Simulation summary

| Compound | Space group | System | Functional | Remark | Electron effective mass m* [m0] |
|---|---|---|---|---|---|
| orthorhombic Ba<sub>2</sub>ZnPuS<sub>5</sub> | Cmc2<sub>1</sub> | - | r²SCAN+rVV10 | - | 8.20 |
| orthorhombic CuInZrSeS<sub>2</sub> | Cmcm | - | DFT-r2SCAN | - | 0.83 |
| monoclinic TiZrO<sub>4</sub> | C2/m | -1.5% uniaxial deformation along [001] | v2-sregTM | doubtful | 3.65 |
| trigonal GdTmCu<sub>2</sub>O<sub>4</sub> | P-3m1 | - | DFT-r2SCAN | - | 1.10 |
| rhombohedral Sr<sub>4</sub>Ti<sub>3</sub>Nb<sub>2</sub>O<sub>15</sub> | R-3m | - | DFT-r2SCAN | - | 0.62 |
| orthorhombic BaGdAgSe<sub>2</sub>S | Cmcm | - | r²SCAN+rVV10 | - | 0.70 |
| monoclinic Rb<sub>2</sub>HoTmS<sub>4</sub> | P2/m | - | r²SCAN+rVV10 | - | 0.53 |
| elpasolite Cs<sub>2</sub>NaUCl<sub>6</sub> | - | - | r²SCAN+U | - | 3.10 |
| rhombohedral arsenic triacetate | R3c | - | r²SCAN+rVV10 | - | 14.00 |
| tetragonal lithium orthoniobate | I4/mmm | - | DFT-r2SCAN | - | 0.54 |
| BaPb(CO3)2 | C2/c | - | DFT-r2SCAN | - | 1.70 |
| tetragonal RbSmS<sub>4</sub> | P4/nbm | - | r²SCAN+rVV10 | - | 0.61 |
| tetragonal SrCaO<sub>2</sub> | P4/nmm | superlattice, 2/2 stacking | DFT-r2SCAN | doubtful | 0.54 |
| rhombohedral Mg<sub>2</sub>InNbO<sub>6</sub> | R3 | - | DFT-r2SCAN | - | 1.50 |
| triclinic Cr<sub>7</sub>TiO<sub>12</sub> | P1 | - | r²SCAN+U | - | 3.30 |
| cubic LiSr<sub>4</sub>B<sub>3</sub>N<sub>6</sub> | Im-3m | - | DFT-r2SCAN | - | 0.40 |
| K2Ge3Te5 | C2/m | - | r²SCAN+rVV10 | - | 0.29 |
| InGaN2 | P-3m1 | - | DFT-PBEsol | - | 0.08 |
| rhombohedral Li<sub>3</sub>ScSe<sub>3</sub> | R-3 | - | DFT-r2SCAN | - | 2.20 |
| FeAsSe | P21/c | - | DFT-r2SCAN | - | 2.90 |
| KB21H18 | C2 | - | DFT-r2SCAN | - | 3.80 |
| monoclinic Mg<sub>4</sub>NiO<sub>5</sub> | C2/m | - | vdW-DF2 | doubtful | 2.88 |
| KCmS2 | R-3m | - | r²SCAN+rVV10 | - | 0.67 |
| monoclinic BiSc<sub>3</sub>S<sub>6</sub> | P2<sub>1</sub>/m | - | DFT-r2SCAN | - | 1.20 |
| BaIn2ThTe4 | P2/m | - | r²SCAN+rVV10 | - | 0.79 |
| trigonal GaAl<sub>2</sub>As<sub>3</sub> | P3m1 | ε<sub>biax</sub> = +2.4% in the (0001) plane | r²SCAN+D3(BJ) | - | 0.11 |
| monoclinic Sr<sub>3</sub>BiAlO<sub>6</sub> | P2<sub>1</sub>/c | - | DFT-r2SCAN | - | 1.10 |
| triclinic Ca<sub>5</sub>AlTi<sub>3</sub>NbSi<sub>5</sub>O<sub>25</sub> | P-1 | - | DFT-r2SCAN | - | 2.30 |
| rhombohedral Sc<sub>3</sub>Y<sub>2</sub>Ga<sub>2</sub>N<sub>7</sub> | R3m | - | DFT-r2SCAN | - | 0.40 |
| triclinic C<sub>12</sub>H<sub>16</sub>N<sub>2</sub>O<sub>3</sub> | P-1 | - | r²SCAN+rVV10 | - | 2.70 |
| C6H5FN2 | P-1 | at 4.5 GPa | rVV10 | doubtful: this method may have relaxed the cell to another structure than the given one | 4.82 |
| triclinic KSn<sub>2</sub>VF<sub>8</sub> | P-1 | - | r²SCAN+U+rVV10 | - | 30.00 |